Calculated properties

- trigonal Al2CuAg in P3m1, #156: PBEsol unit cell volume (4 atoms) 59.86 Å³
- tetragonal Ir5W4Mg in P4/mmm, #123: PBEsol unit cell volume 147.6 Å³, number of formula units Z 1
- rhombohedral CaBa2C6O6N6 in R-3, #148: HSE06+D3 unit cell volume (hexagonal axes, 63 atoms) 759.2 Å³, volume per atom 12.05 Å³
- trigonal MoRu2TiN4 in P3m1, #156: HSE06 unit cell volume 79.15 Å³, number of formula units Z 1